Simulation summary

At the DFT-LDA level, cubic LiIn3 (space group Pm-3m) shows a volume of the unit cell of 86.25 Å³, a number of formula units Z of 1 and a volume per atom of 21.56 Å³.

At the DFT-LDA level, gamma-H4NBr shows a volume of the unit cell (Z = 2) of 120.0 Å³.

At the r2SCAN meta-GGA level, tetragonal CuSr2O4 (space group I4/mmm) shows a volume of the unit cell of 181.4 Å³ and a number of formula units Z of 2.

At the rev-vdW-DF2 level, Sn2Sc2Se5 (space group P-3m1) shows a volume of the unit cell of 231.1 Å³ and a number of atoms in the cell of 9.

According to MACE-MPA-0 (machine-learned potential), tetragonal MnHfSr2O6 (space group P4/mmm) (remark: not the ground state) has a volume of the unit cell of 130.0 Å³ and a number of atoms in the cell of 10.

At the DFT (PBEsol) level, ZB indium arsenide shows a volume of the unit cell (Z = 4) of 225.9 Å³ and a volume per atom of 28.24 Å³.

According to rVV10, hexagonal ZrCl3 (zirconium trichloride) (space group P63/mcm) has a volume of the unit cell (8 atoms) of 210.4 Å³ and a volume per atom of 26.30 Å³.

According to DFT (PBEsol), Ga4NPAs2 (space group Aem2) has a volume of the unit cell (32 atoms) of 594.7 Å³ and a volume per atom of 18.58 Å³.